First-principles data

SrIr2As2 (space group P3221, No. 154) was studied in r²SCAN, where its magnetic moment equals 0.00 μB/formula unit.